Computed values

r2SCAN + SOC gives Ba4Sb2N in I4/mmm, tetragonal a magneto-crystalline anisotropy energy E_MCA of 0.085 meV per magnetic atom.

r²SCAN gives CsCr3S3 in P63/m an E above hull of 0.0 meV atom⁻¹, an energy of cohesion of 3.87 eV atom⁻¹ and a mass per unit volume of 3.87 g/cm3.